Bi1 Ni1 Np1 O6 [P-31c, #163] by r2SCAN+U => ⟨μ_spin(Ni)⟩ including induced moments 2 μB